Computed values

rhombohedral Cd4MgSe5 (space group #160) was studied in DFT-PBE, where its unit cell volume (hexagonal axes) equals 876.7 Å³ and its number of formula units Z equals 3. Within DFT-HSE06, tetragonal Ag4Ba2InPb3 (space group #115) is found to have a cell volume (10 atoms) of 284.9 Å³. triclinic Cs2Mg2O12PtSb2Ti (space group #2) was studied in DFT-r2SCAN, where its cell volume V equals 628.8 Å³ and its number of atoms in the cell equals 40. tetragonal NbO8Si2Zr (space group #119) was studied in MACE-MPA-0 (machine-learned potential), where its unit-cell volume (Z = 2) equals 266.6 Å³. monoclinic Hf2MoO8Ti (space group #8) was studied in CHGNet 0.3.0 (machine-learned potential), where its unit cell volume equals 335.7 Å³ and its number of formula units Z equals 2. Within PBEsol+D3(BJ), tetragonal Ag2BaGa2 (space group #139) is found to have a unit cell volume of 216.7 Å³ and a number of formula units Z of 2. Within DFT-PBEsol, monoclinic Al2As2Li3 (space group #12) is found to have a cell volume (Z = 2) of 281.9 Å³. orthorhombic Cu2MgSnTe4 (space group #31) was studied in r2SCAN+rVV10, where its unit cell volume equals 472.3 Å³ and its number of formula units Z equals 2. trigonal AlGa3In4S2Se6 (space group #156) was studied in PET-OMat-S+D3(BJ) (machine-learned potential), where its conventional cell volume (16 atoms) equals 415.8 Å³ and its volume per atom equals 25.99 Å³. orthorhombic Fe9Si2Sn (space group #71) was studied in DFT-PBEsol, where its unit cell volume (24 atoms) equals 271.7 Å³. trigonal CrSe2Zn (space group #156) was studied in PET-OMat-S (machine-learned potential), where its conventional cell volume equals 96.30 Å³ and its number of formula units Z equals 1. orthorhombic Nb2S8SnV (space group #25) was studied in rVV10, where its cell volume equals 248.3 Å³ and its number of atoms in the cell equals 12. Within DFT-HSE06, tetragonal AlSc2Zn (space group #123) is found to have a unit cell volume (4 atoms) of 76.09 Å³. Within TM, cubic OPbTi3 (space group #221) is found to have a conventional cell volume (Z = 1) of 75.72 Å³. Ba5Pd2Pb (space group I4/mcm) was studied in DFT-r2SCAN, where its unit cell volume (32 atoms) equals 1229 Å³ and its volume per atom equals 38.41 Å³. orthorhombic FeO4RhZn (space group #74) was studied in r2SCAN+U, where its conventional cell volume equals 304.1 Å³, its number of atoms in the cell equals 28 and its volume per atom equals 10.86 Å³. CsKAgSbCl6 (space group F-43m) was studied in PET-OMAD-S (machine-learned potential), where its cell volume (Z = 4) equals 1168 Å³. monoclinic C2N2TaVZr2 (space group #6) was studied in SevenNet-l3i5 (machine-learned potential), where its conventional cell volume equals 93.66 Å³ and its number of formula units Z equals 1. orthorhombic Na2Te4TiTl2 (space group #21) was studied in DFT-r2SCAN, where its unit cell volume (Z = 2) equals 756.2 Å³ and its volume per atom equals 42.01 Å³. triclinic C8H8N2O4 (space group #2) was studied in r2SCAN+rVV10, where its volume of the unit cell equals 397.3 Å³ and its number of atoms in the cell equals 44. rhombohedral GaNiTe (space group #166) was studied in r2SCAN+rVV10, where its cell volume (hexagonal axes, Z = 6) equals 345.1 Å³ and its volume per atom equals 19.17 Å³. Within DFT-r2SCAN, tetragonal MgS4SnSr (space group #82) is found to have a volume of the unit cell (Z = 2) of 363.4 Å³ and a volume per atom of 25.96 Å³. monoclinic Au3Ge2Sn2 (space group #12) was studied in DFT-r2SCAN, where its cell volume V equals 305.9 Å³ and its number of formula units Z equals 2. Within BEEF-vdW, hexagonal BPt2 (space group #194) is found to have a cell volume V (6 atoms) of 79.32 Å³.